First-principles data

[DFT-HSE06] rhodium (Rh) (No. 139): electronic density of states near the Fermi level (within about 0.2 eV) = 0.729 states/eV per atom, average v_F = 10.31 10⁵ m/s
[r2SCAN+rVV10] AlGaAs2(100) [zincblende (110)] deposited on PbSe(100): work per unit area to separate the interface into two free surfaces = 0.501 J/m^2, minimum atom–atom distance between film and substrate = 2.43 Å, dipole potential step across the interface = 1.11 eV
[DFT-r2SCAN] Ti4BBi2 (I4/m): density of states at the Fermi level = 0.54 per eV per atom
[r2SCAN+rVV10] intermetallic Sr6RhPd (No. 12): unscreened free-electron (Drude) plasma energy = 2.45 eV, minimum unscreened plasma energy over polarizations = 2.21 eV, energy of the lowest plasmon mode = 5.49 eV, Q_LSP (−ε′/ε″) at 633 nm = 0.67, fraction of incident sunlight absorbed by an opaque specimen = 41 %, visible light transmittance of a 10 nm film = 52 %
[r2SCAN+rVV10] rubidium nickel plutonium selenide (RbNiPu2Se4) (No. 63): absolute value of the nuclear quadrupole coupling constant of nickel = 10.7 MHz, highest NQR transition frequency for Ni = 5.54 MHz
[DFT-r2SCAN] intermetallic Sr6Pd3Au (No. 11): Bader partial charge averaged over Sr sites = 1.16 e, Bader partial charge averaged over Pd sites = -1.78 e, Bader partial charge averaged over Au sites = -1.64 e
[r2SCAN with HSE06 band edges] Sr7Hf(BO3)6 (R-3), B vacancy (remark: further charges may be stable): transition level (-/3-) above E_v = 3.18 eV, transition level (-/3-) below E_c = 2.95 eV
[DFT-HSE06] copper zinc gold fluoride (CuZnAuF6) (No. 15): size of the largest magnetic moment inside any copper atomic sphere = 0.81 μB, size of the largest magnetic moment inside any gold atomic sphere = 0.61 μB
[r2SCAN+U and HSE06] Rb2NaCoF6 (Immm): electronic part of the relative permittivity (ε_el) = 2.21, ionic contribution to the dielectric constant = 3.96, real part of the refractive index = 1.49, optical anisotropy Δn = 0.010, reflectance R (hν < E_g) = 0.038, electronic polarizability = 10.2 Å³ per formula unit
[DFT-HSE06] CuAlGeS4 (No. 82): calculated minimum direct energy gap = 3.29 eV, bandgap calculated with spin–orbit coupling (SOC) = 3.09 eV, volumetric mass density = 3.33 g/cm³, decomposition energy ΔE_d (compound minus competing phases) = 15 meV atom⁻¹; vs lab value: CuAlGeS4 (tetragonal): density = 3.4 g/cm³ (calculated from lattice parameters, X-ray)
[r2SCAN+U] copper manganese rhodium oxide (CuMnRh2O5) (No. 187): G = 51 GPa, Young's modulus of elasticity = 140 GPa
[r2SCAN+rVV10] C6H16Cl4N2Pb (No. 14): electron mass parallel to the b-axis = 0.39 m_e, m_e* along c = 0.43 m_e
[r2SCAN+rVV10] amorphous Zn54Sn46 oxide (remark: a learned potential made the glass): specific mass = 6.24 g/cm³
[DFT-r2SCAN] intermetallic Co13Ga3 (No. 38): volume = 11.3 Å³/atom
[r2SCAN+rVV10] calcium zinc bismuth arsenide (Ca2ZnBiAs) (No. 11), 300 K: a-axis lattice thermal conductivity = 1.3 W/mK, phonon thermal conductivity along b = 2.5 W/mK, lattice thermal conductivity along the c axis = 0.89 W/mK
[DFT-HSE06] NaTi2(P2O7)2 (No. 1): size of the largest magnetic moment inside any titanium atomic sphere = 0.71 μB
[DFT-r2SCAN] Be5Te3Se2 (No. 119), 300 K: κ_lat = 35 W/mK, κ_lat without phonon-isotope scattering = 48 W/mK, phonon thermal conductivity κ_ph in grains of size 100 nm = 15 W/mK, thermal diffusivity α (lattice only) = 21 mm²/s, isochoric heat capacity Cv = 1.67 MJ/(m³ K), anharmonic phonon line width in % of frequency (heat-capacity-weighted average) = 0.37
[r2SCAN+rVV10] amorphous 65.8SnO2·26.8Ga2O3·7.4In2O3 (remark: a learned potential made the glass): minimum thermal conductivity at room temperature (Cahill-Pohl model) = 1.0 W/mK, glass-limit thermal conductivity from Cahill's formula for T ≫ Θ_D = 1.1 W/mK, longitudinal wave velocity = 5.37 km s⁻¹, shear wave speed = 2.77 km s⁻¹
[DFT-HSE06] C6H14O6 (P21): calculated band gap = 7.11 eV
[DFT-r2SCAN] niobium manganese iron germanide (NbMnFeGe) (No. 216): Ge 4s electron count per atom (filled states) = 1.3, normalized first moment of the occupied Ge 4s projected density of states about E_F = -10.09 eV, Ge 4p electron count per atom (filled states) = 3.1, normalized first moment of the occupied Ge 4p projected density of states about E_F = -4.32 eV
[DFT-r2SCAN] lithium strontium copper arsenide (Li2SrCu2As2) (No. 166): unscreened free-electron (Drude) plasma energy = 1.67 eV, minimum unscreened plasma energy over polarizations = 1.34 eV, energy of the lowest plasmon mode = 0.56 eV, transparency bandwidth above the plasmon resonance = 0.80 eV, fraction of incident sunlight absorbed by an opaque specimen = 65 %, visible light transmittance of a 10 nm film = 35 %
[DFT-r2SCAN] barium silver gallium germanide (Ba2Ag3GaGe4) (No. 115): Ba 5p electron count per atom (filled states) = 6.0, normalized first moment of the occupied Ba 5p projected density of states about E_F = -13.48 eV, Ag 4d electron count per atom (filled states) = 9.8, normalized first moment of the occupied Ag 4d projected density of states about E_F = -5.10 eV, Ga 4s electron count per atom (filled states) = 1.2, normalized first moment of the occupied Ga 4s projected density of states about E_F = -6.36 eV
[r2SCAN+rVV10] bismuth ruthenium oxide (BiRu3O9) (No. 148): area-normalized exfoliation energy = 23.3 meV/Å^2
[DFT-r2SCAN] intermetallic PtAg3 (No. 123): free-carrier plasma frequency = 7.22 eV, r.m.s. Fermi speed = 9.95 ×10⁵ m/s, interconnect figure of merit ρλ = 9.78 ×10⁻¹⁶ Ω m², lowest free-carrier plasma energy = 6.44 eV, ħω_p (max) = 7.59 eV, resistivity scaling figure of merit ρλ for the best axis = 8.55 ×10⁻¹⁶ Ω m²